First-principles data

compound; symmetry; functional; volume [Å³ per atom]
BaCdOS; P63mc; r2SCAN; 23.9
Mn2 Sb2 Sr1; P3̄m1; r2SCAN+rVV10; 27.8